formula & symmetry & method & remark & lowest q = 0 optical phonon frequency ν$_{opt}$ (minus sign if imaginary) [cm⁻¹] \\
\hline
RuAlO4 & P21/c & r2SCAN meta-GGA & doubtful & 136.6 \\